When the (010) surface of K2AgF4 (space group P21/c) (ending in F over K, from the bulk band edges) is calculated with r2SCAN, the surface ionization potential is 5.40 eV.
We ran r2SCAN on Rb3KF4 (space group Pm-3m) and found that its energy above hull (E_hull) is 11 meV atom⁻¹, its E_coh per atom is 3.70 eV atom⁻¹ and its crystallographic density D_x is 3.57 g/cm3.